DFT results

Task: estimate the a thermal average over PBEsol's bands (fitted to HSE06's, with spin-orbit coupling) result for beryllium polonide in F-43m.
Answer: valence-band conductivity effective mass based on HSE06 bands 0.274 mₑ